Compound; Symmetry; Functional; avg. Bader charge (Sr) [e]; avg. Bader charge (Co) [e]; avg. Bader charge (O) [e]
Co10O27Sr12; P1; r2SCAN+U; 1.61; 1.41; -1.24